DFT results

1. ScSnIO6 (P312, no. 149): MACE-MPA-0 (machine-learned potential) bulk modulus B_0 77 GPa
2. Ho3PdGe3 (C2/m, no. 12): DFT-r2SCAN (remark: 4f moments left out) net magnetization 0.00 μB/atom
3. cubic ZnTe(110)/tetragonal AlGaAs2(001) [zincblende (100)]: r²SCAN+rVV10 with HSE06 band edges valence band offset ΔE_v (positive if lower in the substrate) -0.17 eV, conduction band offset ΔE_c (positive if lower in the substrate) 0.11 eV
4. Ag3AuIn8 (Pm-3m, no. 221): DFT-r2SCAN C11 76.7 GPa, C12 47.7 GPa, C44 23.3 GPa
5. Ta3Ru4Sn (Pmmm, no. 47): DFT-r2SCAN average Bader volume per Ta atom 13.4 Å³, average Bader volume per Ru atom 17.8 Å³, average Bader volume per Sn atom 15.8 Å³
6. PtP2S6 (C2, no. 5): r²SCAN+rVV10 shifted to the HSE06 gap refractive index n for 589 nm light polarised normal to (001) 3.21, index of refraction along a at a wavelength of 589 nm 3.98, RI at 589 nm (along b) 4.08
7. GaN(000-1) contacted by TaNi2: r²SCAN with HSE06 band edges (remark: this method failed its lab check) Schottky barrier height for electrons 0.95 eV, Schottky barrier height for holes 2.21 eV
8. amorphous Ge9Se54Te37: DFT-r2SCAN (remark: a learned potential made the glass) static relative permittivity ε_r 17.625
9. TiMo3Se2Te6 (P3m1), on the lattice of ZrMo3Se2Te6: DFT-HSE06 density of states within about 0.4 eV of the Fermi energy 0.116 states/eV per atom
10. Gd6IrO12 (R-3, no. 148): DFT-r2SCAN average self-force constant of Gd 223 N/m, average self-force constant of Ir 662 N/m, average self-force constant of O 173 N/m
11. BaSrZnS3 (Pnma, no. 62): r²SCAN + spin-orbit coupling valence-band spin splitting Δ_v 0.00 meV, linear spin-splitting coefficient for holes 0.00 eV Å, magnitude of the conduction-band spin splitting 0.00 meV, conduction band spin splitting parameter α_c 0.00 eV Å
12. TiTaNb2C4 (P2/m, no. 10): DFT-r2SCAN plasma energy 6.42 eV, RMS Fermi velocity 7.32 ×10⁵ m/s, ρ_0 × λ 9.02 ×10⁻¹⁶ Ω m², minimum plasma frequency 6.19 eV, ω_p,max 6.54 eV, ρ_0λ along the best axis 8.71 ×10⁻¹⁶ Ω m²
13. Ra2Cu2US5 (C2/m, no. 12): DFT-r2SCAN formation energy from the elements -1.65 eV/atom
14. Sr2PdHfO6 (P21/c, no. 14), for T = 600 K: DFT-r2SCAN frequency below which phonons contribute 50% of κ_L 64 cm^-1, frequency below which phonons contribute 90% of κ_L 355 cm^-1
15. Ba2NbSnO6 (Fm-3m, no. 225): BEEF-vdW (remark: doubtful: the cell and its end members may not have kept one structure) ΔH_mix relative to BaNbO3 (Pm-3m) and BaSnO3 (Pm-3m) 26.00 meV per atom
16. V3Mo3Au2 (R32, no. 155): DFT-PBEsol minimum optical phonon frequency ω_min at the Γ point (imaginary modes negative) 89.86 cm^-1
17. CaYCuSeS2 (Cmcm, no. 63): DFT-r2SCAN DOS-weighted average of E − E_VBM over occupied S 3p states -2.96 eV
18. Rb2LiAsO4 (Cmc21, no. 36), conduction-band electrons: HSE06 + spin-orbit coupling S at carrier concentration 1e+18 cm⁻³ and T = 900 K -534 μV K⁻¹, S at carrier concentration 1e+19 cm⁻³ and T = 900 K -338 μV K⁻¹, S at carrier concentration 1e+20 cm⁻³ and T = 900 K -156 μV K⁻¹
19. tetragonal Ba2Nb5O9(001) on top of cubic BaSnO3(100), fit 2: r²SCAN+rVV10 (remark: this method failed a lab check: work of separation) work of separation 1.49 J m-2
20. Ba4TiSb4 (P42/nmc), Sb vacancy, in the growth that favours it most: r²SCAN+rVV10 with HSE06 band edges defect formation enthalpy with the Fermi energy at midgap 2.63 eV
21. Sc3InN4 (P63/mmc): DFT-r2SCAN formation energy from the elements -1.52 eV/atom
22. BaCa6O(PO4)4 (R-3m, no. 166), interstitial Na atom: the study of a defect (r²SCAN, against HSE06's band edges) defect formation energy for a midgap Fermi level, minimized over the allowed atomic chemical potentials 1.29 eV, ΔE_f of the interstitial (E_F at mid-gap, μ of the pure element) 0.64 eV
23. NbMn2Ni9 (P4/mmm, no. 123): r²SCAN+DMFT at 600 K with a fixed double counting, paramagnetic, with an assumed rate for phonons dc resistivity ρ at T = 600 K (DMFT) 128 micro-ohm cm, DMFT Seebeck coefficient at 600 K 18.9 μV K⁻¹
24. a-O0.6364La0.1818Hf0.1818, interstitial Cu atom, site-to-site average: DFT-HSE06 (remark: this method failed its lab check; a learned potential made the glass) (3+/2+) triple donor level above the valence band 0.56 eV, (3+/2+) triple donor level below the conduction band 4.77 eV, (2+/+) double donor level above the valence band 1.85 eV, (2+/+) double donor level below the conduction band 3.48 eV, (+/0) donor level above the valence band 4.66 eV, donor ionization energy (+/0) 0.67 eV
25. CdMg2S2Se (R3m, no. 160): HISS (remark: without LO-TO splitting) highest phonon wavenumber at q = 0 (without LO–TO splitting) 350 cm^-1
26. C6H11AuCl2S3 (P212121), +2% uniaxial strain along [001]: optB88-vdW directionally averaged hole effective mass (harmonic mean) 5.247 m₀, strain energy 0.270 meV per atom, uniaxial normal stress (compression negative) 0.357 GPa
27. Mn4P6ON12 (I-43m): DFT-r2SCAN ΔE_hull 0.0 meV per atom, cohesive energy of the solid 4.85 eV/atom, ρ_calc 3.63 g/cm^3
28. LaRh2P2 (Cmme, no. 67), Hf at the La position, substitution level 1/6: DFT-PBEsol energy of substitution 1.74 eV
29. RbNdSe2 (R-3m): r²SCAN and r²SCAN+rVV10 high-frequency dielectric constant ε_∞ 5.04, ionic contribution to the dielectric constant 7.09, refractive index 2.25, birefringence Δn 0.300, optical reflectivity at photon energies below E_g 0.147, electronic part of the polarisability (α_el) 17.7 Å³ per formula unit
30. Tl5SrTiNbSe8 (P21212, no. 18), (013) slab: r²SCAN+rVV10 specific surface energy 0.33 J m-2
31. CsYTe3O8 (R-3): DFT-r2SCAN calculated energy band gap 3.85 eV
32. BaCaS2O8 (R-3, no. 148): MACE-MPA-0 (machine-learned potential) elastic tensor component C44 30.82 GPa, Voigt-Reuss-Hill Poisson ratio ν_VRH 0.270, speed of sound (longitudinal, polycrystalline) 4.619 km/s, shear sound speed (polycrystalline) 2.594 km/s, Debye temperature from elastic constants 351.5 K